DFT results

crystal & symmetry & theory & result \\
\hline
YZnGaO4 & C2 & r2SCAN & unit cell volume 1025 Å³; number of formula units Z 12 \\
BaSrSi2N4 & Cmc21 & r2SCAN+rVV10 & volume of the unit cell 460.2 Å³; number of formula units Z 4 \\
VTa2C2 & Immm & r2SCAN & unit cell volume (10 atoms) 120.2 Å³ \\
BiSO & I4/mmm & PBEsol & unit cell volume (Z = 4) 222.3 Å³ \\
RhVSe4 & P-1 & r2SCAN+rVV10 & cell volume 121.2 Å³; number of formula units Z 1 \\
PtAu2CrO6 & P41 & r2SCAN+U & volume of the unit cell (Z = 8) 1071 Å³ \\
CsSn2Br4Cl & I4/mcm & r2SCAN+rVV10 & unit cell volume (Z = 4) 1043 Å³; volume per atom 32.60 Å³ \\
Sr2CuN2O8 & C2/m & MACE-MPA-0 (machine-learned potential) & unit cell volume (Z = 2) 359.7 Å³; volume per atom 13.84 Å³ \\
Rb5CuSbAs & R3m & r2SCAN & unit cell volume (hexagonal axes, Z = 3) 896.7 Å³; volume per atom 37.36 Å³ \\
HfZr2Rh & P4/mmm & SevenNet-0 (machine-learned potential) & volume of the unit cell 81.63 Å³; number of atoms in the cell 4 \\
MnP-type WP & Pnma & SevenNet-0 (machine-learned potential) & volume of the unit cell (8 atoms) 117.9 Å³ \\
ScAlGa2Nb4O16 & P1 & r2SCAN & conventional cell volume (Z = 1) 258.0 Å³; volume per atom 10.75 Å³ \\
Y8Si & Pbcm & r2SCAN & unit-cell volume 1144 Å³; number of formula units Z 4 \\
MgGa2S3Se & P1 & PBEsol & cell volume V (Z = 1) 158.0 Å³ \\
VCr2N3 & P-6m2 & SevenNet-0 (machine-learned potential) & cell volume V 50.82 Å³; number of atoms in the cell 6; volume per atom 8.469 Å³ \\
irarsite (IrAsS) & P213 & PET-OMAD-S (machine-learned potential) & unit cell volume 193.2 Å³; number of atoms in the cell 12 \\
Co4GeSi & P-6m2 & PW91 & volume of the conventional unit cell 66.98 Å³; number of formula units Z 1; volume per atom 11.16 Å³ \\
MoCu5 & P4/mmm & r2SCAN & volume of the conventional unit cell (Z = 1) 73.05 Å³ \\
KMn(CN)3 & P21/c & r2SCAN & unit-cell volume 501.1 Å³; number of atoms in the cell 32 \\
Zn3TeS2 & Cmc21 & PET-OMAD-S (machine-learned potential) & unit cell volume (Z = 4) 522.9 Å³ \\
LiCaTaS4 & Pnma & r2SCAN & unit-cell volume 684.3 Å³; number of atoms in the cell 28 \\
K2TiWO6 & R3m & PBE & unit cell volume (hexagonal axes) 381.8 Å³; number of formula units Z 3; volume per atom 12.72 Å³ \\
Ti3Al3Si2C4 & P-3m1 & r2SCAN & cell volume V (12 atoms) 143.0 Å³; volume per atom 11.92 Å³ \\
Ca3Pd4Si4 & Immm & r2SCAN & unit cell volume 397.8 Å³; number of atoms in the cell 22 \\
InBPSb & P-4m2 & PET-MAD-S 1.6 (machine-learned potential) & unit cell volume (8 atoms) 167.2 Å³; volume per atom 20.89 Å³ \\
NiPtGeSi & Pmn21 & PBEsol & volume of the conventional unit cell 112.9 Å³; number of formula units Z 2 \\
ordered Mg2In2.5Ga0.5 & P-1 & r2SCAN+rVV10 & conventional cell volume 222.4 Å³; number of atoms in the cell 10 \\
Sc2PdGa3 & P3m1 & PBEsol & conventional cell volume (Z = 1) 104.5 Å³ \\
TiSe5 & Cmcm & r2SCAN+rVV10 & unit cell volume 585.4 Å³; number of atoms in the cell 24 \\
IrPt2Ag & Pmmm & HSE06 & unit-cell volume (4 atoms) 61.15 Å³ \\
Cd3HgSSeTe2 & Amm2 & PET-OMAD-S (machine-learned potential) & cell volume V (16 atoms) 484.6 Å³ \\
Sb2SeTe2 & R3m & PET-OMat-S+D3(BJ) (machine-learned potential) & volume of the conventional unit cell (hexagonal axes) 447.3 Å³; number of formula units Z 3 \\